Calculated properties

compound  symmetry  functional  result
Au7Rh  Fm-3m  PET-OMat-S (machine-learned potential)  unit-cell volume 556.7 Å³; number of formula units Z 4; volume per atom 17.40 Å³
YScCu2  P4/mmm  r2SCAN  unit-cell volume 75.44 Å³; number of atoms in the cell 4; volume per atom 18.86 Å³